Calculations on PdNiGe (P4/nmm) (+1% uniaxial strain along [001]) with GGA-PBEsol yield a resistivity times mean free path, ρλ (along c) of 32.44 10⁻¹⁶ Ω m², an energy relative to the unstrained cell of 0.895 meV/atom and a uniaxial stress, positive in tension of 2.102 GPa.

Calculations on Sc3HfCu2 (P4/mmm, no. 123) with r²SCAN yield a resistivity times mean free path, ρλ (along c) of 24.56 10⁻¹⁶ Ω m².

With r²SCAN, we obtain for KSr3Zn2 (P4mm, no. 99) a resistivity times mean free path, ρλ (along c) of 25.96 10⁻¹⁶ Ω m².

With r²SCAN, we obtain for NbO (Pm-3m, no. 221) (+1% uniaxial deformation along [111], cell otherwise fixed) a resistivity times mean free path, ρλ (along c) of 11.32 10⁻¹⁶ Ω m², an energy relative to the unstrained cell of 1.606 meV/atom and a uniaxial stress, positive in tension of 4.101 GPa.

Calculations on Hf3CO2 (I4/mmm, no. 139) (constrained to the Hf3CN2 lattice) with r²SCAN yield a resistivity times mean free path, ρλ (along c) of 18.23 10⁻¹⁶ Ω m².

With GGA-PBEsol, we obtain for Nb2Si (I4/mcm, no. 140) a resistivity times mean free path, ρλ (along c) of 13.76 10⁻¹⁶ Ω m².